Computed values

r2SCAN+rVV10 run on fluorite CaF2(111) with an antifluorite Na2Te(111) overlayer finished: work of interfacial separation = 0.25 J m⁻², minimum atom–atom distance between film and substrate = 2.28 Å, interface dipole = 0.02 eV